First-principles data

Q: What does r²SCAN give for the Sc-Hf-Pd compound ScHfPd2 (space group P4/mmm)?
A: The electric field gradient Vzz at Sc is 1.00 ×10²¹ V/m², the ηQ(Sc) is 0.00, the Sc quadrupolar coupling magnitude is 5.30 MHz, the frequency of the uppermost Sc NQR line is 1.14 MHz, the electric field gradient Vzz at Hf is -3.81 ×10²¹ V/m² and the ηQ(Hf) is 0.00.

Task: estimate the r2SCAN with spin–orbit coupling result for MnP4O11 (space group P-1).
Answer: magnetocrystalline anisotropy K 0.0095 MJ/m³ and magnetocrystalline energy 0.012 meV per magnetic atom

Task: estimate the r2SCAN+U result for YCo3O6 (space group C2/m) (at 600 K).
Answer: median phonon MFP for thermal transport 14 nm, median vg of heat-carrying phonons 3.9 km/s and median relaxation time of heat-carrying phonons 3.8 ps

Task: estimate the r2SCAN+rVV10 result for dysprosium chloride (DyCl3) (space group Cmcm).
Answer: single-axis rms displacement u_rms (Dy, 0 K) 0.037 angstrom and single-axis rms displacement u_rms (Cl, 0 K) 0.054 angstrom

Task: estimate the RPA+ on HSE06's orbitals result for vacancy-mediated S diffusion on the Si sublattice in SiC (4H, charge state -2) (remark: this method missed its lab check).
Answer: ΔEm for migration in the (0 0 1) plane 4.80 eV

Task: estimate the HSE06 with spin–orbit coupling result for conduction electrons in platinum nitride (PtN2) (space group Pa-3).
Answer: Seebeck coefficient at 900 K and a carrier concentration of 1e+18 cm⁻³ -861 uV/K, Seebeck coefficient at 900 K and a carrier concentration of 1e+19 cm⁻³ -663 uV/K, Seebeck coefficient at 900 K and a carrier concentration of 1e+20 cm⁻³ -466 uV/K and Seebeck coefficient at 900 K and a carrier concentration of 1e+21 cm⁻³ -275 uV/K

Task: estimate the r²SCAN result for zirconium tantalum carbide (ZrTa5C5) (space group C2/m).
Answer: free-carrier plasma energy without interband screening 3.91 eV, minimum unscreened ħω_p over polarizations 3.48 eV, lowest plasmon energy ħω_pl 23.07 eV, fraction of incident sunlight absorbed by an opaque specimen 45 %, T_lum (film thickness 10 nm) 24 % and bandwidth of hyperbolic dispersion 0.00 eV

Q: What does r2SCAN+rVV10 give for C4H4O4 (space group Pc)?
A: The C-projected ⟨ωph⟩ is 896 1/cm, the H-projected ⟨ωph⟩ is 1656 1/cm and the O-projected ⟨ωph⟩ is 510 1/cm.